Simulation summary

Ba2SrIn2As4 [C2/m] by r2SCAN and r2SCAN+rVV10 => highest longitudinal-optic (LO) polar mode frequency 231 cm^-1
TmCuS₂ [Pnma] by r2SCAN meta-GGA => highest longitudinal-optic (LO) polar mode frequency 373 cm^-1
Ruddlesden-Popper barium orthostannate [I4/mmm] by r2SCAN meta-GGA => highest longitudinal-optic (LO) polar mode frequency 664 cm^-1
C₁₃H₉MnNO₅ [Imma] by r2SCAN+rVV10 and HSE06 (remark: has imaginary modes) => highest longitudinal-optic (LO) polar mode frequency 3267 cm^-1